First-principles data

r2SCAN run on TiMo2SnS8 [C2/m] finished: unit cell volume (Z = 2) = 493.9 Å³
PET-MAD-S 1.6 (machine-learned potential) run on ordered Hg0.25Zn0.75Te [Amm2, no. 38] finished: unit cell volume (16 atoms) = 482.9 Å³
PBEsol run on SrAu2 [P6/mmm, no. 191] finished: unit cell volume (Z = 1) = 73.96 Å³
PBEsol run on V4N3 [I4/mmm, no. 139] finished: unit cell volume (Z = 2) = 129.4 Å³
r2SCAN run on Ba2Ca2Sn2AsP3 [Cm, no. 8] finished: unit cell volume = 582.0 Å³, number of formula units Z = 2, volume per atom = 29.10 Å³
r2SCAN run on Ba2SrNb2As4 [P21/c, no. 14] finished: unit cell volume (Z = 2) = 522.9 Å³
r2SCAN run on IrCo7 [R-3m] finished: unit cell volume (hexagonal axes) = 276.7 Å³, number of formula units Z = 3
r2SCAN run on InGa3Al2N6 [P3m1, no. 156] finished: unit cell volume (Z = 1) = 140.5 Å³
r2SCAN run on FeNiSi [Pnma, no. 62] finished: unit cell volume = 136.6 Å³, number of formula units Z = 4
r2SCAN run on Rh2ZnPdBi8 [Pmmm, no. 47] finished: unit cell volume = 313.0 Å³, number of formula units Z = 1
optPBE-vdW run on MgTi2Ir [Fm-3m, no. 225] finished: unit cell volume = 259.0 Å³, number of formula units Z = 4, volume per atom = 16.19 Å³
PBE run on TbMnHg3 [Pm-3m, no. 221] finished: unit cell volume (Z = 3) = 339.9 Å³, volume per atom = 22.66 Å³